Calculated properties

Ba2HfSnO6 (space group P4/mmm)
functional: HSE06 hybrid DFT
magnetic moment: 0.00 μB per formula unit

MnNaO2 (space group P-1, No. 2)
functional: PBEsol+SOC
magnetic moment: 0.00 μB per formula unit

Mo4Rh3Ni3 (space group P3m1)
functional: optPBE-vdW
magnetic moment: 0.46 μB per formula unit

AlAg6Ti (space group Pmm2, No. 25)
functional: PBEsol+SOC
magnetic moment: 0.44 μB per formula unit

ZnCs2Se2 (space group I4/mmm, No. 139)
functional: r2SCAN+rVV10
magnetic moment: 0.00 μB per formula unit

CoDySi3 (space group I4mm, No. 107)
functional: HSE06 hybrid DFT
remark: other calculations of this phase find no net moment
magnetic moment: 4.57 μB per formula unit

TaFePb2O6 (space group P4/mmm, No. 123)
functional: DFT (PBEsol)
remark: not the ground state
magnetic moment: 3.82 μB per formula unit

VHfN2F2 (space group Pm, No. 6)
functional: PW91
remark: another spin order may be lower
magnetic moment: 1.00 μB per formula unit

ilmenite-type NiMnO3 (space group R-3)
functional: r2SCAN+U
magnetic moment: 1.0 μB per formula unit

PtCo4Si5 (space group P4/m, No. 83)
functional: SOGGA
remark: another spin order may be lower
magnetic moment: 1.26 μB per formula unit

Fe2SiO3Se (space group Pbcm, No. 57)
functional: r2SCAN+rVV10
magnetic moment: 0.00 μB per formula unit

CrInO3 (space group Pna21, No. 33)
functional: r2SCAN+rVV10
remark: another spin order may be lower
magnetic moment: 3.0 μB per formula unit

Hf6PaGdO16 (space group P1, No. 1)
functional: r2SCAN meta-GGA
remark: the magnetic order is undecided
magnetic moment: 7.00 μB per formula unit

CrAsO3 (space group P6322)
functional: r2SCAN+rVV10
magnetic moment: 0.00 μB per formula unit

Zn4IrGd (space group F-43m, No. 216)
functional: r2SCAN meta-GGA
magnetic moment: 0.00 μB per formula unit

CdCs2Ge4 (space group Fddd, No. 70)
functional: r2SCAN meta-GGA
magnetic moment: 0.00 μB per formula unit